DFT results

We ran r²SCAN on K2ThGe2O6 in C2/m and found that its volume is 17.1 Å³ per atom.

When TiBiH in P4/nmm is calculated with r²SCAN+rVV10, the volume is 16.8 Å³ per atom.

We ran r²SCAN+rVV10 on TlLaSiS4 in P21 and found that its volume is 25.4 Å³ per atom.

When L12 Pt3Cd (+0.8% biaxial strain in the (001) plane) is calculated with r²SCAN+SOC, the volume is 16.1 Å³ per atom.